Computed values

Ca-Sr-Pd compound CaSr3Pd (I4mm); PET-MAD-S 1.6 (machine-learned potential); unit cell volume: 436.9 Å³; number of formula units Z: 2
Ba-Au-Cu compound BaAuCu2 (R-3m); HISS; volume of the conventional unit cell (hexagonal axes, Z = 3): 286.1 Å³
CaPd2Si2 (I4/mmm); PET-OMAD-S (machine-learned potential); unit cell volume (10 atoms): 170.1 Å³
Pb2HfSnO6 (P4/mmm); LDA; cell volume V (Z = 1): 135.2 Å³
Sn4S3Se (Cmmm); PET-OMat-S (machine-learned potential); volume of the conventional unit cell (16 atoms): 410.9 Å³
Zr2BeGeTe (P-6m2); r2SCAN+rVV10; unit cell volume (5 atoms): 93.40 Å³
β-molybdenum monoboride; r²SCAN; unit-cell volume: 82.48 Å³; number of atoms in the cell: 8; volume per atom: 10.31 Å³
sodium strontium silver chloride (NaSr2AgCl6) (R3); vdW-DF2; volume of the unit cell (hexagonal axes): 899.2 Å³; number of formula units Z: 3
barium lanthanum antimonide (Ba5La3Sb6) (Pc); r2SCAN+rVV10; unit-cell volume: 1045 Å³; number of atoms in the cell: 28
silver zinc gallium sulfide (AgZn2GaS4) (I-42m); HSE; unit cell volume (Z = 2): 332.4 Å³; volume per atom: 20.78 Å³
Mg4HgS5 (R3m); HSE; cell volume (hexagonal axes): 700.2 Å³; number of atoms in the cell: 30
rock-salt sodium bromide; RPBE; cell volume V: 237.4 Å³; number of formula units Z: 4